Simulation summary

Li2TaSbO6 (R-3, no. 148) | MACE-MPA-0 (machine-learned potential) | unit-cell volume (hexagonal axes, Z = 3): 327.1 Å³ | volume per atom: 10.90 Å³
HfZrN2IBr (Pm, no. 6) | r2SCAN meta-GGA | unit cell volume: 575.8 Å³ | number of atoms in the cell: 24
lithium sodium gallium sulfide (LiNaGa2S4) (I-4, no. 82) | DFT (PBEsol) (remark: doubtful: two programs disagree under PBEsol) | volume of the unit cell: 342.1 Å³ | number of formula units Z: 2 | volume per atom: 21.38 Å³
NbSbTe (P4/nmm, no. 129) | DFT (PBEsol) | unit cell volume: 137.8 Å³ | number of atoms in the cell: 6